| Compound | Space group | Theory | Offset of the lowest direct gap above the band gap calculated with DD-RSH-CAM [eV] |
|---|---|---|---|
| BeAl2SiN4 | No. 121 | DD-RSH-CAM | 0.00 |